Simulation summary

Formula; Symmetry; Method; Result
NiAs-type AlP; -; r²SCAN; "plasma frequency along the a axis 2.7 eV; c-axis plasma frequency 3.7 eV"
beta-WB; No. 63; PBEsol + spin-orbit coupling; "plasma frequency along the a axis 6.4 eV; plasma frequency along the b axis 7.1 eV; c-axis plasma frequency 7.9 eV"
CaZrNi2As2; No. 194; r²SCAN; "plasma frequency along the a axis 3.9 eV; c-axis plasma frequency 2.0 eV"
Cu7Si; No. 225; r²SCAN; "unscreened plasma energy ħω_pl 6.1 eV; ⟨v_F²⟩^(1/2) 0.88 ×10⁶ m/s; density of states at the Fermi level for both spins 0.21 per eV per atom; electron-phonon interaction constant λel-ph 0.20; transport EPC parameter 0.22; energy below which phonons contribute 50% of the transport coupling constant λtr 20 meV"
FeIr3; No. 221; PBEsol; "Drude plasma frequency for carriers of each spin separately 4.1 eV; Fermi-level DOS for each spin direction 0.56 per eV per atom; λep in each spin channel 0.60; λtr (each spin) 0.62"
L12 Mg3In; -; r²SCAN; "unscreened plasma energy ħω_pl 7.8 eV; ⟨v_F²⟩^(1/2) 1.17 ×10⁶ m/s; density of states at the Fermi level for both spins 0.38 per eV per atom; electron-phonon interaction constant λel-ph 0.37; transport EPC parameter 0.33; energy below which phonons contribute 50% of the transport coupling constant λtr 10 meV"
ZrHg3; No. 221; PBEsol + spin-orbit coupling; "unscreened plasma energy ħω_pl 4.1 eV; ⟨v_F²⟩^(1/2) 0.41 ×10⁶ m/s; density of states at the Fermi level for both spins 0.80 per eV per atom; electron-phonon interaction constant λel-ph 0.53; transport EPC parameter 0.69; energy below which phonons contribute 50% of the transport coupling constant λtr 7.6 meV"
MgNi3Si6; No. 166; r²SCAN; "unscreened plasma energy ħω_pl 5.3 eV; ⟨v_F²⟩^(1/2) 0.85 ×10⁶ m/s; Allen–Dynes logarithmically averaged phonon energy 27 meV; Allen–Dynes root-mean-square phonon frequency ω2 32 meV; product λ⟨ω²⟩ of electron-phonon coupling strength and mean-square phonon energy 270 meV²; λ-weighted median phonon energy 32 meV"
Ca2Cu5Al5; No. 47; r²SCAN; "plasma frequency along the a axis 5.7 eV; plasma frequency along the b axis 4.9 eV; c-axis plasma frequency 5.0 eV"
NiPt3; No. 65; PBEsol; "ωp for majority-spin electrons 5.2 eV; majority-spin DOS at EF 0.39 per eV per atom; electron-phonon coupling strength in the majority-spin channel 0.25; electron–phonon transport coupling constant λtr for majority-spin carriers 0.26; ωp for minority-spin electrons 5.3 eV; minority-spin density of states at the Fermi level 1.29 per eV per atom"
L12 ScIr3; No. 221; PBEsol + spin-orbit coupling; "unscreened plasma energy ħω_pl 5.7 eV; ⟨v_F²⟩^(1/2) 0.39 ×10⁶ m/s; density of states at the Fermi level for both spins 1.19 per eV per atom; electron-phonon interaction constant λel-ph 0.71; transport EPC parameter 0.69; energy below which phonons contribute 50% of the transport coupling constant λtr 15 meV"
Y3Ag4Ge4; No. 71; r²SCAN; "unscreened plasma energy ħω_pl 3.0 eV; ⟨v_F²⟩^(1/2) 0.58 ×10⁶ m/s; Allen–Dynes logarithmically averaged phonon energy 11 meV; Allen–Dynes root-mean-square phonon frequency ω2 14 meV; product λ⟨ω²⟩ of electron-phonon coupling strength and mean-square phonon energy 50 meV²; λ-weighted median phonon energy 13 meV"
B13C2; R-3m; r²SCAN; "unscreened plasma energy ħω_pl 3.2 eV; ⟨v_F²⟩^(1/2) 0.38 ×10⁶ m/s; density of states at the Fermi level for both spins 0.20 per eV per atom; electron-phonon interaction constant λel-ph 0.78; transport EPC parameter 0.79; energy below which phonons contribute 50% of the transport coupling constant λtr 76 meV"
Ru3Al2B2; Cmmm; r²SCAN; "unscreened plasma energy ħω_pl 4.0 eV; ⟨v_F²⟩^(1/2) 0.44 ×10⁶ m/s; density of states at the Fermi level for both spins 0.36 per eV per atom; electron-phonon interaction constant λel-ph 0.98; transport EPC parameter 0.90; energy below which phonons contribute 50% of the transport coupling constant λtr 14 meV"
Hf2GaN; No. 194; PBEsol + spin-orbit coupling; "unscreened plasma energy ħω_pl 4.0 eV; ⟨v_F²⟩^(1/2) 0.54 ×10⁶ m/s; density of states at the Fermi level for both spins 0.31 per eV per atom; electron-phonon interaction constant λel-ph 0.35; transport EPC parameter 0.37; energy below which phonons contribute 50% of the transport coupling constant λtr 16 meV"
UPd5Al2; No. 139; PBEsol; "ωp for majority-spin electrons 1.9 eV; majority-spin DOS at EF 1.20 per eV per atom; electron-phonon coupling strength in the majority-spin channel 0.30; electron–phonon transport coupling constant λtr for majority-spin carriers 0.37; ωp for minority-spin electrons 2.7 eV; minority-spin density of states at the Fermi level 0.12 per eV per atom"
WAlB; Cmcm; r²SCAN; "unscreened plasma energy ħω_pl 3.5 eV; ⟨v_F²⟩^(1/2) 0.54 ×10⁶ m/s; Allen–Dynes logarithmically averaged phonon energy 25 meV; Allen–Dynes root-mean-square phonon frequency ω2 38 meV; product λ⟨ω²⟩ of electron-phonon coupling strength and mean-square phonon energy 350 meV²; λ-weighted median phonon energy 21 meV"
GdIr3B2; P6/mmm; PBEsol; "ωp for majority-spin electrons 3.1 eV; majority-spin DOS at EF 0.18 per eV per atom; electron-phonon coupling strength in the majority-spin channel 0.75; electron–phonon transport coupling constant λtr for majority-spin carriers 0.92; ωp for minority-spin electrons 3.0 eV; minority-spin density of states at the Fermi level 0.17 per eV per atom"
NiPt; No. 166; PBEsol; "ωp for majority-spin electrons 5.0 eV; majority-spin DOS at EF 0.20 per eV per atom; electron-phonon coupling strength in the majority-spin channel 0.12; electron–phonon transport coupling constant λtr for majority-spin carriers 0.12; ωp for minority-spin electrons 5.1 eV; minority-spin density of states at the Fermi level 1.39 per eV per atom"